DFT results

Within r²SCAN+rVV10, Sr₈Bi₂Sb₃ (space group No. 65) is found to have a Sb 5p electron count per atom (filled states) of 4.9 and a centre of gravity of the occupied Sb 5p states with respect to the Fermi energy of -2.37 eV.
Within r²SCAN, La₂NiGa₄Sn₂ (space group No. 139) is found to have a Sn 5p electron count per atom (filled states) of 2.5 and a centre of gravity of the occupied Sn 5p states with respect to the Fermi energy of -3.21 eV.
CuMnGaSe₃ (space group No. 8) was studied in r²SCAN, where its Ga 4p electron count per atom (filled states) equals 1.7, its Se 4p electron count per atom (filled states) equals 4.8 and its occupied Se 4p band centre relative to the VBM equals -3.67 eV.
Sr₃Ni₂Ga₃ (space group No. 63) was studied in r²SCAN, where its Ni 3d electron count per atom (filled states) equals 9.0, its centre of gravity of the occupied Ni 3d states with respect to the Fermi energy equals -1.65 eV, its Ga 4s electron count per atom (filled states) equals 1.5, its centre of gravity of the occupied Ga 4s states with respect to the Fermi energy equals -6.08 eV, its Ga 4p electron count per atom (filled states) equals 2.7 and its centre of gravity of the occupied Ga 4p states with respect to the Fermi energy equals -1.93 eV.
Within r²SCAN, AgGa₆Al₂ (space group No. 187) is found to have an Ag 4d electron count per atom (filled states) of 9.8, a centre of gravity of the occupied Ag 4d states with respect to the Fermi energy of -5.25 eV, a Ga 4s electron count per atom (filled states) of 1.2, a centre of gravity of the occupied Ga 4s states with respect to the Fermi energy of -5.38 eV, a Ga 4p electron count per atom (filled states) of 1.9 and a centre of gravity of the occupied Ga 4p states with respect to the Fermi energy of -4.40 eV.
GaSnSe₂ (space group No. 140) was studied in r²SCAN+rVV10, where its Ga 4s electron count per atom (filled states) equals 1.1, its centre of gravity of the occupied Ga 4s states with respect to the Fermi energy equals -8.63 eV, its Ga 4p electron count per atom (filled states) equals 1.7, its Sn 5s electron count per atom (filled states) equals 1.8, its centre of gravity of the occupied Sn 5s states with respect to the Fermi energy equals -7.11 eV and its Sn 5p electron count per atom (filled states) equals 2.0.
Within r²SCAN+U, β-MnB₄O₇ is found to have a Mn 3d electron count per atom (filled states) of 5.2, an occupied Mn 3d band centre relative to the VBM of -2.01 eV, a B 2p electron count per atom (filled states) of 1.1, an occupied B 2p band centre relative to the VBM of -7.01 eV, an O 2p electron count per atom (filled states) of 4.9 and an occupied O 2p band centre relative to the VBM of -4.76 eV.
La₆AgIn₃ (space group No. 11) was studied in r²SCAN, where its La 5d electron count per atom (filled states) equals 2.2, its centre of gravity of the occupied La 5d states with respect to the Fermi energy equals -1.41 eV, its La 4f electron count per atom (filled states) equals 0.1, its centre of gravity of the occupied La 4f states with respect to the Fermi energy equals -0.89 eV, its Ag 4d electron count per atom (filled states) equals 9.7 and its centre of gravity of the occupied Ag 4d states with respect to the Fermi energy equals -4.91 eV.
LaPtAlGe₂ (space group No. 107) was studied in r²SCAN, where its Al 3p electron count per atom (filled states) equals 2.0, its centre of gravity of the occupied Al 3p states with respect to the Fermi energy equals -3.80 eV, its Ge 4s electron count per atom (filled states) equals 1.4, its centre of gravity of the occupied Ge 4s states with respect to the Fermi energy equals -8.75 eV, its Ge 4p electron count per atom (filled states) equals 2.7 and its centre of gravity of the occupied Ge 4p states with respect to the Fermi energy equals -3.56 eV.
Within r²SCAN, HfV5Mo6 (space group Immm) is found to have a Hf 5d electron count per atom (filled states) of 3.2, a centre of gravity of the occupied Hf 5d states with respect to the Fermi energy of -2.03 eV, a V 3d electron count per atom (filled states) of 3.8, a centre of gravity of the occupied V 3d states with respect to the Fermi energy of -1.54 eV, a Mo 4d electron count per atom (filled states) of 5.4 and a centre of gravity of the occupied Mo 4d states with respect to the Fermi energy of -2.03 eV.
ZrPd₆Zn (space group No. 123) was studied in r²SCAN, where its Zr 4d electron count per atom (filled states) equals 2.8, its centre of gravity of the occupied Zr 4d states with respect to the Fermi energy equals -2.91 eV, its Pd 4d electron count per atom (filled states) equals 9.3, its centre of gravity of the occupied Pd 4d states with respect to the Fermi energy equals -2.71 eV, its Zn 3d electron count per atom (filled states) equals 10 and its centre of gravity of the occupied Zn 3d states with respect to the Fermi energy equals -6.81 eV.
Mn2O3Br (space group Pnma) was studied in r²SCAN+U, where its Mn 3d electron count per atom (filled states) equals 4.9, its occupied Mn 3d band centre relative to the VBM equals -4.34 eV, its O 2p electron count per atom (filled states) equals 4.9, its occupied O 2p band centre relative to the VBM equals -3.85 eV, its Br 4p electron count per atom (filled states) equals 5.3 and its occupied Br 4p band centre relative to the VBM equals -2.53 eV.
Within r²SCAN, BaCu₃Sb₂ (space group No. 12) is found to have a Ba 5p electron count per atom (filled states) of 6.0, a centre of gravity of the occupied Ba 5p states with respect to the Fermi energy of -13.90 eV, a Cu 3d electron count per atom (filled states) of 9.8, a centre of gravity of the occupied Cu 3d states with respect to the Fermi energy of -3.05 eV, a Sb 5s electron count per atom (filled states) of 1.7 and a centre of gravity of the occupied Sb 5s states with respect to the Fermi energy of -9.60 eV.
VMoIrSi (space group No. 216) was studied in r²SCAN, where its V 3d electron count per atom (filled states) equals 3.7, its centre of gravity of the occupied V 3d states with respect to the Fermi energy equals -2.76 eV, its Mo 4d electron count per atom (filled states) equals 5.7, its centre of gravity of the occupied Mo 4d states with respect to the Fermi energy equals -2.50 eV, its Ir 5d electron count per atom (filled states) equals 8.0 and its centre of gravity of the occupied Ir 5d states with respect to the Fermi energy equals -4.12 eV.
K2InPuCl6 (space group P21/c) was studied in r²SCAN+U, where its K 3p electron count per atom (filled states) equals 6.0, its occupied K 3p band centre relative to the VBM equals -12.99 eV, its In 5s electron count per atom (filled states) equals 1.9, its occupied In 5s band centre relative to the VBM equals -2.18 eV, its In 5p electron count per atom (filled states) equals 0.7 and its Pu 6d electron count per atom (filled states) equals 1.8.
ordered Ba₀.₅Sr₀.₅IrN (space group No. 115) was studied in r²SCAN, where its Ba 5p electron count per atom (filled states) equals 6.0, its centre of gravity of the occupied Ba 5p states with respect to the Fermi energy equals -13.17 eV, its Ir 5d electron count per atom (filled states) equals 7.7, its centre of gravity of the occupied Ir 5d states with respect to the Fermi energy equals -2.45 eV, its N 2p electron count per atom (filled states) equals 4.2 and its centre of gravity of the occupied N 2p states with respect to the Fermi energy equals -4.69 eV.
Cs₂RbAgCl₅ (space group No. 36) was studied in r²SCAN+rVV10, where its Cl 3p electron count per atom (filled states) equals 5.7 and its centre of gravity of the occupied Cl 3p states with respect to the Fermi energy equals -1.77 eV.
Within r²SCAN, Ni₆Ge₂P (space group No. 189) is found to have a P 3p electron count per atom (filled states) of 3.8 and a centre of gravity of the occupied P 3p states with respect to the Fermi energy of -6.48 eV.
Tl₂AgUSe₄ (space group No. 10) was studied in r²SCAN+rVV10, where its U 5f electron count per atom (filled states) equals 2.9, its occupied U 5f band centre relative to the VBM equals -1.26 eV, its Se 4p electron count per atom (filled states) equals 4.4 and its occupied Se 4p band centre relative to the VBM equals -2.67 eV.
NaGdFeH₆ (space group No. 216) was studied in r²SCAN, where its H 1s electron count per atom (filled states) equals 1.2 and its occupied H 1s band centre relative to the VBM equals -3.46 eV.
Within r²SCAN, Cr2Rh5Ir (space group Amm2) is found to have a Cr 3d electron count per atom (filled states) of 4.9, a centre of gravity of the occupied Cr 3d states with respect to the Fermi energy of -2.41 eV, a Rh 4d electron count per atom (filled states) of 8.2, a centre of gravity of the occupied Rh 4d states with respect to the Fermi energy of -3.23 eV, an Ir 5d electron count per atom (filled states) of 7.9 and a centre of gravity of the occupied Ir 5d states with respect to the Fermi energy of -3.63 eV.
Within r²SCAN, Co₂Rh (space group No. 12) is found to have a Co 3d electron count per atom (filled states) of 7.7, a centre of gravity of the occupied Co 3d states with respect to the Fermi energy of -3.15 eV, a Rh 4d electron count per atom (filled states) of 8.3 and a centre of gravity of the occupied Rh 4d states with respect to the Fermi energy of -2.95 eV.
Within r²SCAN, Nb₄MoMn (space group No. 123) is found to have a Nb 4d electron count per atom (filled states) of 4.2, a centre of gravity of the occupied Nb 4d states with respect to the Fermi energy of -2.08 eV, a Mo 4d electron count per atom (filled states) of 5.3, a centre of gravity of the occupied Mo 4d states with respect to the Fermi energy of -2.05 eV, a Mn 3d electron count per atom (filled states) of 5.9 and a centre of gravity of the occupied Mn 3d states with respect to the Fermi energy of -1.66 eV.
Within r²SCAN, Cu₂PdAsSe₄ (space group No. 82) is found to have an As 4p electron count per atom (filled states) of 2.8, a Se 4p electron count per atom (filled states) of 4.5 and a centre of gravity of the occupied Se 4p states with respect to the Fermi energy of -3.91 eV.
Within r²SCAN, K₂Cd₂TeO₆ (space group No. 12) is found to have a Te 5p electron count per atom (filled states) of 1.3, an occupied Te 5p band centre relative to the VBM of -4.74 eV, an O 2p electron count per atom (filled states) of 5.1 and an occupied O 2p band centre relative to the VBM of -2.13 eV.
Within r²SCAN, Ga2Al2Sn (space group I4/mmm) is found to have a Sn 5s electron count per atom (filled states) of 1.7, a centre of gravity of the occupied Sn 5s states with respect to the Fermi energy of -5.94 eV, a Sn 5p electron count per atom (filled states) of 1.9 and a centre of gravity of the occupied Sn 5p states with respect to the Fermi energy of -3.18 eV.
Ca₃Tl₂Pb (space group No. 65) was studied in r²SCAN, where its Pb 6p electron count per atom (filled states) equals 3.5 and its centre of gravity of the occupied Pb 6p states with respect to the Fermi energy equals -1.76 eV.
Sr₃Cu₄Zn₂ (space group No. 12) was studied in r²SCAN, where its Cu 3d electron count per atom (filled states) equals 9.8, its centre of gravity of the occupied Cu 3d states with respect to the Fermi energy equals -3.05 eV, its Zn 3d electron count per atom (filled states) equals 10 and its centre of gravity of the occupied Zn 3d states with respect to the Fermi energy equals -7.34 eV.
Within r²SCAN, La₂PdIn₂ (space group No. 12) is found to have a La 5d electron count per atom (filled states) of 2.0, a centre of gravity of the occupied La 5d states with respect to the Fermi energy of -1.87 eV, a La 4f electron count per atom (filled states) of 0.1, a centre of gravity of the occupied La 4f states with respect to the Fermi energy of -1.46 eV, a Pd 4d electron count per atom (filled states) of 9.2 and a centre of gravity of the occupied Pd 4d states with respect to the Fermi energy of -3.41 eV.
Within r²SCAN+U, SrMoAsO₆ (space group No. 149) is found to have an O 2p electron count per atom (filled states) of 4.9 and an occupied O 2p band centre relative to the VBM of -3.63 eV.
Within r²SCAN+U, Ba₂CrO₄ (space group No. 62) is found to have a Ba 5p electron count per atom (filled states) of 5.9, an occupied Ba 5p band centre relative to the VBM of -12.47 eV, a Cr 3d electron count per atom (filled states) of 4.0, an occupied Cr 3d band centre relative to the VBM of -3.72 eV, an O 2p electron count per atom (filled states) of 5.0 and an occupied O 2p band centre relative to the VBM of -3.59 eV.
Within r²SCAN, Sc₂ZrInO (space group No. 123) is found to have a Sc 3d electron count per atom (filled states) of 1.8, a centre of gravity of the occupied Sc 3d states with respect to the Fermi energy of -2.14 eV, a Zr 4d electron count per atom (filled states) of 3.1, a centre of gravity of the occupied Zr 4d states with respect to the Fermi energy of -1.91 eV, an In 5s electron count per atom (filled states) of 1.2 and a centre of gravity of the occupied In 5s states with respect to the Fermi energy of -6.51 eV.